DFT results

* L12 NbRh3, +3% equibiaxial strain in (110), other strain components zero: PBEsol (remark: without LO-TO splitting) top zone-centre optical mode 210 1/cm
* Li4 Np1 O5 (110) (space group #87), Li termination above O and Li: r2SCAN shift of the outer Li atoms toward the vacuum, relative to the slab midplane -0.16 Å
* Ba3HfSn2O9 (space group P-3m1): r2SCAN shifted to the HSE06 gap zero-frequency electronic refractive index 1.99, electronic part of the relative permittivity (ε_el) 3.94, index of refraction n for 589 nm light 2.02, long-wavelength refractive-index anisotropy 0.001, optical anisotropy Δn (589 nm) 0.001, Abbe no. 41
* Li1 Nd2 O6 Rh1 (space group #14): r2SCAN average volume per atom 12 Å^3/atom
* bcc potassium(110)/hexagonal aluminum nitride (11-20) contact: r2SCAN+rVV10 with HSE06 band edges (remark: this method failed a lab check: a barrier's change between two metals on one substrate) Schottky barrier Φ_n 1.74 eV, Schottky barrier Φ_p 3.91 eV
* N8 Pu1 Sr4 Th3 (space group #166): r2SCAN ab-plane effective electron mass 7.5 m0, electron effective mass along [001] 11 m0
* Cu1 Ru1 Sc1 Zn1 (space group #47): r2SCAN resistivity × MFP, worst axis 30.6 ×10⁻¹⁶ Ω m²
* Ba2 Ga1 Te5 Y1 (space group #36), F_Te, 4a position (0, 0.35, 0.68), optimal growth conditions for forming this defect: r2SCAN+rVV10 with HSE06 band edges formation energy with the Fermi level at midgap 1.14 eV
* h-BN, Al_B-Va_N: r2SCAN pair binding energy for Al_B⁰ + Va_N⁺¹ ⇌ (Al_B-Va_N)⁺¹ (isolated defects minus complex) 2.43 eV, pair binding energy for Al_B⁰ + Va_N⁰ ⇌ (Al_B-Va_N)⁰ (isolated defects minus complex) 2.97 eV
* B1 Hf5 N4 (space group #87): HSE06 lowest q = 0 optical phonon frequency ν_opt (minus sign if imaginary) 126.6 1/cm
* C8H8Ag2N6O7S (space group #9): r2SCAN+rVV10 CBM effective mass 11.00 m0
* BaHfN2 (space group P4/nmm): optPBE-vdW formation enthalpy -1.5 eV per atom
* Ge5 Si1 Y6 (space group #5), using the Zr6SiGe5 cell parameters: GAM density of electronic states g(E) within roughly 0.4 eV on either side of the Fermi level 0.610 states/eV per atom
* Nb1 Zr2 (space group #191): r2SCAN volumetric mass density 7.254 g/cc, mean distance to the closest neighbouring atom 2.895 Å, length of lattice vector a 4.958 Å, c lattice constant 2.961 Å, mean bond length between the Nb site and its 14 nearest neighbours 3.185 Å
* Ba2 Pa1 S6 Sc1 (space group #14): r2SCAN+rVV10 formation enthalpy -2.3 eV per atom
* Ca3PtN (space group Pnma): r2SCAN dip position in the reflection spectrum 570 nm, R_min at the reflectivity dip 22 %
* MgBeSn2As4 (space group I-4), Mg vacancy, in the growth that favours it most: r2SCAN+rVV10 with HSE06 band edges formation energy with the Fermi level at midgap 1.75 eV
* Sc2AuZn3 (space group Pmm2): r2SCAN imaginary part of the dielectric constant due to interband transitions at 0.5 eV 66, imaginary part of the dielectric constant due to interband transitions at 0.75 eV 57, imaginary part of the dielectric constant due to interband transitions at 1 eV 32, imaginary part of the dielectric constant due to interband transitions at 1.25 eV 21, imaginary part of the dielectric constant due to interband transitions at 1.5 eV 16, imaginary part of the dielectric constant due to interband transitions at 2 eV 13
* O6 Sn5 (space group #14): r2SCAN+rVV10 and r2SCAN Fröhlich α (electrons) 1.02, polaron binding energy for electrons 62 meV, polaronic electron mass 0.73 m0, Fröhlich polaron coupling constant for holes 1.12, hole polaron stabilization energy 68 meV, hole-polaron mass m_pol 0.94 m0
* As4 Ir1 La2 Ni3 (space group #115): r2SCAN volumetric mass density 8.98 g/cc
* Al1 As1 Ga4 N4 (space group #119): MACE-MPA-0 (machine-learned potential) (remark: doubtful: it relaxed to a cell whose proportions differ from the given one's by over 8%) arithmetic mean of the Voigt and Reuss shear moduli 50.75 GPa, Young's modulus (Voigt–Reuss–Hill average) 131.0 GPa, elastic stiffness coefficient c11 194.0 GPa, elastic stiffness coefficient c12 35.30 GPa, elastic stiffness coefficient c13 81.76 GPa, elastic stiffness coefficient c33 152.3 GPa
* Rb3UNp2Se6 (space group C2/m): HSE06 computed VBM–CBM gap 0.9 eV
* Ba2 Mg1 P2 (space group #36): r2SCAN+SOC conductivity-to-relaxation-time ratio (undoped, a direction, 600 K) 4.9e-05 ×10¹⁸ per Ω m s, conductivity-to-relaxation-time ratio (undoped, a direction, 900 K) 0.0051 ×10¹⁸ per Ω m s, σ_bb/τ at zero doping and T = 600 K 1.4e-05 ×10¹⁸ per Ω m s, σ_bb/τ at zero doping and T = 900 K 0.0014 ×10¹⁸ per Ω m s, c-axis electrical conductivity per relaxation time σ/τ of the undoped material at 600 K 1.7e-05 ×10¹⁸ per Ω m s, c-axis electrical conductivity per relaxation time σ/τ of the undoped material at 900 K 0.0020 ×10¹⁸ per Ω m s
* NbW2B4 (space group Immm): r2SCAN formation enthalpy -0.5 eV per atom